{"compound": "WNbAl10", "space_group": "P312", "method": "PBEsol+DMFT", "Sommerfeld coefficient γ [mJ/(mol K²)]": 6.04}
{"compound": "Sc4Ir7Ge6", "space_group": "Im-3m", "method": "r2SCAN", "hull distance [meV/atom]": 0.0, "cohesive energy [eV atom⁻¹]": 6.18, "density of states at the Fermi energy [per eV per atom]": 0.38, "γ_bare [mJ/(mol K²)]": 15.3, "ρ [g/cm3]": 12.05, "SOC-corrected formation energy [eV atom⁻¹]": -0.911}
{"compound": "AcCoPH", "space_group": "P4/nmm", "method": "r2SCAN", "hull distance [meV/atom]": 41, "cohesive energy [eV atom⁻¹]": 4.40, "density of states at the Fermi energy [per eV per atom]": 0.44, "γ_bare [mJ/(mol K²)]": 4.12, "ρ [g/cm3]": 7.95, "SOC-corrected formation energy [eV atom⁻¹]": -0.909}
{"compound": "U2IrC2", "space_group": "I4/mmm", "method": "r2SCAN", "hull distance [meV/atom]": 0.0, "cohesive energy [eV atom⁻¹]": 7.12, "density of states at the Fermi energy [per eV per atom]": 0.67, "γ_bare [mJ/(mol K²)]": 7.90, "ρ [g/cm3]": 15.04, "SOC-corrected formation energy [eV atom⁻¹]": -0.531}
{"compound": "Zr2Ni2Si3", "space_group": "Cmcm", "method": "r2SCAN", "hull distance [meV/atom]": 48, "cohesive energy [eV atom⁻¹]": 5.79, "density of states at the Fermi energy [per eV per atom]": 0.36, "γ_bare [mJ/(mol K²)]": 5.88, "ρ [g/cm3]": 6.22}
{"compound": "CuGa3P2Se2", "space_group": "P-4m2", "method": "PBEsol", "lowest q = 0 optical phonon frequency ν_opt (minus sign if imaginary) [1/cm]": 53.60, "coefficient of linear expansion at room temperature averaged over the three principal axes [ppm/°C]": 6.443, "mode-averaged Grüneisen parameter at room temperature": 0.825, "Cp(300 K) [J/(mol K)]": 182.72, "entropy at 298.15 K [J/(mol K)]": 249.28}
{"compound": "YMgIn", "space_group": "P-62m", "method": "r2SCAN", "hull distance [meV/atom]": 0.0, "cohesive energy [eV atom⁻¹]": 3.27, "density of states at the Fermi energy [per eV per atom]": 0.13, "γ_bare [mJ/(mol K²)]": 0.93, "ρ [g/cm3]": 4.97}
{"compound": "SrRh2Sb2", "space_group": "C2/m", "method": "r2SCAN", "hull distance [meV/atom]": 11, "cohesive energy [eV atom⁻¹]": 4.33, "density of states at the Fermi energy [per eV per atom]": 0.37, "γ_bare [mJ/(mol K²)]": 4.35, "ρ [g/cm3]": 7.71, "SOC-corrected formation energy [eV atom⁻¹]": -0.769}
{"compound": "ScCuZn4", "space_group": "Pmma", "method": "r2SCAN", "hull distance [meV/atom]": 47, "cohesive energy [eV atom⁻¹]": 2.54, "density of states at the Fermi energy [per eV per atom]": 0.43, "γ_bare [mJ/(mol K²)]": 6.00, "ρ [g/cm3]": 6.71}
{"compound": "Cu2AuSi", "space_group": "Pmmm", "method": "r2SCAN", "hull distance [meV/atom]": 98, "cohesive energy [eV atom⁻¹]": 3.93, "density of states at the Fermi energy [per eV per atom]": 0.30, "γ_bare [mJ/(mol K²)]": 2.88, "ρ [g/cm3]": 10.85, "SOC-corrected formation energy [eV atom⁻¹]": 0.031}
{"compound": "Ta3Al2C", "space_group": "P4132", "method": "r2SCAN", "hull distance [meV/atom]": 0.0, "cohesive energy [eV atom⁻¹]": 6.97, "density of states at the Fermi energy [per eV per atom]": 0.28, "γ_bare [mJ/(mol K²)]": 3.96, "ρ [g/cm3]": 11.5, "SOC-corrected formation energy [eV atom⁻¹]": -0.536}
{"compound": "Ni9In2Sn", "space_group": "P4/mmm", "method": "r2SCAN", "hull distance [meV/atom]": 51, "cohesive energy [eV atom⁻¹]": 4.23, "density of states at the Fermi energy [per eV per atom]": 0.77, "γ_bare [mJ/(mol K²)]": 21.7, "ρ [g/cm3]": 9.61, "SOC-corrected formation energy [eV atom⁻¹]": -0.069}
{"compound": "PdPtGe2", "space_group": "Pmn21", "method": "r2SCAN", "hull distance [meV/atom]": 0.0, "cohesive energy [eV atom⁻¹]": 4.84, "density of states at the Fermi energy [per eV per atom]": 0.26, "γ_bare [mJ/(mol K²)]": 2.44, "ρ [g/cm3]": 11.38, "SOC-corrected formation energy [eV atom⁻¹]": -0.442}
{"compound": "MnPd6Ag", "space_group": "P4/mmm", "method": "r2SCAN", "hull distance [meV/atom]": 14, "cohesive energy [eV atom⁻¹]": 4.04, "density of states at the Fermi energy [per eV per atom]": 0.91, "γ_bare [mJ/(mol K²)]": 17.12, "ρ [g/cm3]": 10.96}
{"compound": "a-ITZO (Zn:In:Sn = 64:18:18)", "method": "r2SCAN+rVV10", "remark": "a learned potential made the glass", "vibrational entropy at room temperature [k_B per atom]": 2.72, "zero-point vibrational energy (ZPVE) [meV/atom]": 60.2}
{"compound": "La2Co3CuAs4", "space_group": "P-4m2", "method": "r2SCAN", "hull distance [meV/atom]": 59, "cohesive energy [eV atom⁻¹]": 4.50, "density of states at the Fermi energy [per eV per atom]": 0.33, "γ_bare [mJ/(mol K²)]": 7.8, "ρ [g/cm3]": 7.90}
{"compound": "SrMg2Sn2", "space_group": "P21/m", "method": "r2SCAN", "hull distance [meV/atom]": 12, "cohesive energy [eV atom⁻¹]": 2.84, "density of states at the Fermi energy [per eV per atom]": 0.13, "γ_bare [mJ/(mol K²)]": 1.50, "ρ [g/cm3]": 4.43, "SOC-corrected formation energy [eV atom⁻¹]": -0.495}
{"compound": "MgRh2Ga", "space_group": "Fm-3m", "method": "PBEsol+DMFT", "Sommerfeld coefficient γ [mJ/(mol K²)]": 3.012}
{"compound": "Y2Rh5P2", "space_group": "P4/mmm", "method": "r2SCAN", "hull distance [meV/atom]": 12, "cohesive energy [eV atom⁻¹]": 5.76, "density of states at the Fermi energy [per eV per atom]": 0.36, "γ_bare [mJ/(mol K²)]": 7.65, "ρ [g/cm3]": 8.68}
{"compound": "CaAu4Al8Si", "space_group": "I4/mmm", "method": "r2SCAN", "hull distance [meV/atom]": 0.0, "cohesive energy [eV atom⁻¹]": 4.05, "density of states at the Fermi energy [per eV per atom]": 0.22, "γ_bare [mJ/(mol K²)]": 7.1, "ρ [g/cm3]": 6.88, "SOC-corrected formation energy [eV atom⁻¹]": -0.576}
{"compound": "La2NiGa6", "space_group": "Fm-3m", "system": "(111) surface, 10.2 Å film", "method": "PBEsol+DMFT", "Sommerfeld coefficient γ [mJ/(mol K²)]": 11.808}
{"compound": "RbCuO", "space_group": "I4/mmm", "method": "r2SCAN", "theoretical density at a temperature of 300 K [g/cm3]": 4.11, "static bulk modulus [GPa]": 31, "bulk modulus of elasticity at 0 K [GPa]": 30, "bulk modulus of elasticity at room temperature [GPa]": 29, "Cp(300 K) [J/(mol K)]": 66.9, "specific heat capacity at room temperature [kJ/(kg K)]": 0.405}
{"compound": "WMo14Al", "space_group": "P4/mmm", "method": "r2SCAN", "hull distance [meV/atom]": 42, "cohesive energy [eV atom⁻¹]": 5.67, "density of states at the Fermi energy [per eV per atom]": 0.48, "γ_bare [mJ/(mol K²)]": 18.1, "ρ [g/cm3]": 10.35, "SOC-corrected formation energy [eV atom⁻¹]": -0.021}
{"compound": "PtCu3", "space_group": "I4/mmm", "method": "PBEsol", "lowest q = 0 optical phonon frequency ν_opt (minus sign if imaginary) [1/cm]": 94.43, "coefficient of linear expansion at room temperature averaged over the three principal axes [ppm/°C]": 11.55, "mode-averaged Grüneisen parameter at room temperature": 2.133, "Cp(300 K) [J/(mol K)]": 97.40, "entropy at 298.15 K [J/(mol K)]": 134.80}